First-principles data

| crystal | symmetry | functional | spin polarisation of current [%] |
|---|---|---|---|
| O12 Pa3 Sr5 | P-62m, no. 189 | DFT-r2SCAN | 100 |